Simulation summary

| Crystal | Space group | Functional | Result |
|---|---|---|---|
| TcN2 | Pa-3 | r2SCAN | cell volume V 118.6 Å³; number of atoms in the cell 12 |
| orthorhombic PtAg3Cu4 | Pmm2, #25 | MACE-MPA-0 (machine-learned potential) | volume of the unit cell (Z = 1) 118.3 Å³ |
| Sr2Ca2Zn2BiAs3 | Cm | PBEsol | volume of the conventional unit cell (Z = 2) 514.2 Å³ |
| cubic Sc2GeSe4 | Fd-3m, #227 | GAM | unit-cell volume 1529 Å³; number of atoms in the cell 56 |